DFT results

Formula; Symmetry; Functional; Remark; Result
Cr2CoGe; F-43m; DFT (PBEsol); doubtful; magnetic moment 1.04 μB per formula unit
YBrF; R-3m, #166; optB86b-vdW; -; magnetic moment 0.00 μB/formula unit
BiHgI5; P4/n; r²SCAN+rVV10; -; net magnetisation per formula unit 0.00 Bohr magnetons
indium selenide chloride; Pmmn, #59; HSE06+D3; -; total spin moment 0.00 μB/formula unit